{"compound": "CaPd2GeSi", "space_group": "P4/nmm", "method": "HSE", "computed energy gap [eV]": 0.00}
{"compound": "SrTh5Sb3", "space_group": "I4/mmm", "method": "r²SCAN+rVV10", "V/N [Å³ per atom]": 31.2}
{"compound": "K2SrCdBiSb", "space_group": "Pmc21", "method": "r²SCAN+rVV10", "computed minimum direct band gap with spin-orbit coupling [eV]": 0.05}
{"compound": "Cu2Al2Se3S", "space_group": "C2", "method": "r²SCAN", "band center of the strongest IR absorption [1/cm]": 412, "maximum IR mode intensity [km/mol]": 612, "total integrated IR intensity [km/mol]": 2167, "frequency of the highest polar LO mode [1/cm]": 448}
{"compound": "V2Ru3Rh3", "space_group": "Pmmm", "method": "r²SCAN", "magnetization M [Bohr magnetons per atom]": 0.04}
{"compound": "Ca2InSbP", "space_group": "P21/m", "method": "r²SCAN+rVV10", "V/N [Å³ per atom]": 26.3}
{"compound": "RbCdInCl6", "space_group": "P312", "method": "r²SCAN+rVV10", "energy offset between the first and second valence bands [eV]": 0.00}
{"compound": "MnTiSe3", "space_group": "P21/m", "method": "r²SCAN+rVV10 shifted to the HSE06 gap", "zero-frequency electronic refractive index": 3.53, "ion-clamped dielectric constant": 12.5, "refractive index at 589 nm": 4.20, "Δn (long-wavelength limit)": 0.623, "birefringence at a wavelength of 589 nm": 0.924, "threshold energy for direct absorption of 1 per micrometer [eV]": 1.14}
{"compound": "Mo3GeSi2", "space_group": "P4/mmm", "method": "PBEsol+DMFT", "largest local d moment surviving at long times in the paramagnet [Bohr magnetons]": 0.231, "highest instantaneous on-site magnetic moment of the d electrons [Bohr magnetons]": 1.772, "m*/m_band": 1.163}
{"compound": "HgZnSe2", "space_group": "Pna21", "system": "Se on Zn's site, in the growth that favours it most", "method": "r²SCAN+rVV10 with HSE06 band edges", "formation energy ΔEf with the Fermi level at the center of the bandgap [eV]": 1.39}
{"compound": "La2Pd3Al5", "space_group": "Ibam", "method": "r²SCAN", "V/N [Å³ per atom]": 19.9}
{"compound": "MgTeO4", "space_group": "P2/c", "system": "vacancy on the Mg sublattice (VMg)", "method": "r²SCAN with HSE06 band edges", "remark": "further charges may be stable", "E(−/2−) - E_VBM [eV]": 2.02, "E_CBM - E(−/2−) [eV]": 1.60}
{"compound": "La2PdAu3Si4", "space_group": "P-4m2", "method": "r²SCAN", "mean imaginary part of the interband dielectric function from 800 to 2500 nm": 25}
{"compound": "YbNi2", "space_group": "Fd-3m", "method": "r²SCAN", "unscreened intraband plasma energy [eV]": 3.30, "lowest plasmon frequency [eV]": 13.74, "−ε′/ε″ (633 nm)": 0.18, "fraction of incident sunlight absorbed by an opaque specimen [%]": 39, "luminous transmittance of a 10 nm thick film [%]": 24, "mean imaginary part of the interband dielectric function from 800 to 2500 nm": 43}
{"compound": "RbKAsH", "space_group": "Cm", "method": "r²SCAN+rVV10 shifted to the HSE06 gap", "refractive index at 5° from [001] at a wavelength of 589 nm": 2.04, "n(589 nm) nearly ⊥ bc": 2.46, "real part of the refractive index for E ∥ b at 589 nm": 2.48}
{"compound": "Cs3OI", "space_group": "Pm-3m", "method": "r²SCAN", "mass density [g/cm^3]": 4.45, "signed distance to the hull of all other phases (positive above) [meV per atom]": 72, "cohesive energy of the solid [eV per atom]": 2.61}